First-principles data

GGA-PBEsol gives Ag2Pd2O7 (Fd-3m) a magnetic moment of 0.00 μB per formula unit.